Bi6Ti3WO18 (P1) by r2SCAN shifted to the HSE06 gap -> n at 589 nm along the indicatrix axis 37° from the crystallographic c axis 2.44, n (λ = 589 nm, E at 33° to b) 2.47, RI at 589 nm (vibration direction 6° from a) 2.51
Rb2HgBr3Cl (Immm) by r2SCAN+rVV10 shifted to the HSE06 gap -> refractive index along the a axis at 589 nm 1.91, refractive index along the b axis at 589 nm 1.99, refractive index along the c axis at 589 nm 1.94